Calculated properties

Compound  Symmetry  Method  Result
tetragonal TaNbCu3Ti3  No. 99  DFT-PBEsol  unit-cell volume 119.0 Å³; number of atoms in the cell 8; volume per atom 14.88 Å³
tetragonal Ba2ZrTiO6  No. 123  DFT (r2SCAN)  volume of the conventional unit cell 138.7 Å³; number of formula units Z 1
tetragonal Co5Al3  No. 123  DFT (r2SCAN)  unit-cell volume (8 atoms) 91.12 Å³
anatase-type zirconium oxide  -  DFT (r2SCAN)  unit cell volume 172.3 Å³; number of formula units Z 4
B20 rhenium monosilicide  -  DFT (r2SCAN)  cell volume (Z = 4) 108.3 Å³; volume per atom 13.54 Å³
Mg2HfGeO6  R3  DFT (r2SCAN)  cell volume (hexagonal axes, Z = 3) 312.1 Å³
orthorhombic V6CrOsRu4  No. 71  PET-OMat-S (machine-learned potential)  cell volume 321.3 Å³; number of formula units Z 2
B2 HfRu  -  DFT-PBEsol  cell volume 32.96 Å³; number of atoms in the cell 2
tetragonal LiPd7As2  No. 139  DFT-PBEsol  unit cell volume 309.0 Å³; number of atoms in the cell 20
Cs3WO3F3  R3  CHGNet 0.3.0 (machine-learned potential)  cell volume V (hexagonal axes, Z = 3) 683.5 Å³
hexagonal MgTi5Ga3  No. 193  DFT (r2SCAN)  unit-cell volume 291.8 Å³; number of formula units Z 2
GdEuO2  R3m  MACE-MPA-0 (machine-learned potential)  conventional cell volume (hexagonal axes) 243.5 Å³; number of atoms in the cell 12; volume per atom 20.29 Å³
orthorhombic HgO2 (mercuric peroxide)  No. 61  hybrid DFT (HSE06)  unit cell volume (Z = 4) 191.0 Å³
cubic YCuAgAl  No. 216  DFT (r2SCAN)  unit cell volume (Z = 4) 290.9 Å³; volume per atom 18.18 Å³
tetragonal Li7O2I3  No. 139  DFT-PBEsol  conventional cell volume (Z = 2) 388.2 Å³; volume per atom 16.18 Å³
rhombohedral Na3Au5S4  No. 166  DFT (r2SCAN)  volume of the unit cell (hexagonal axes) 1655 Å³; number of formula units Z 6
Mn3Co2IrSi6  C2/m  DFT-PBEsol  conventional cell volume (24 atoms) 262.0 Å³
zinc-blende carborundum  -  PBEsol+D3  cell volume V (8 atoms) 82.71 Å³
orthorhombic LaMo2B6  No. 71  DFT (r2SCAN)  unit cell volume 193.3 Å³; number of formula units Z 2
orthorhombic CsMgAlP2  No. 66  hybrid DFT (HSE06)  conventional cell volume (Z = 4) 528.6 Å³
orthorhombic Ta3Nb2Au  No. 65  DFT (r2SCAN)  conventional cell volume 212.5 Å³; number of atoms in the cell 12; volume per atom 17.71 Å³
monoclinic LaYTa2O8  No. 5  MACE-MPA-0+D3(BJ) (machine-learned potential)  volume of the conventional unit cell (Z = 2) 314.0 Å³
tetragonal V5Pd2  No. 139  DFT-PBEsol  conventional cell volume (14 atoms) 188.1 Å³; volume per atom 13.44 Å³
rutile VO2  P42/mnm  DFT-PBEsol  volume of the conventional unit cell (6 atoms) 57.76 Å³; volume per atom 9.626 Å³